Task: estimate the PET-OMAD-S (machine-learned potential) result for MoIr (space group Pnma, No. 62).
Answer: total energy with respect to the Pmma structure 34.18 meV/atom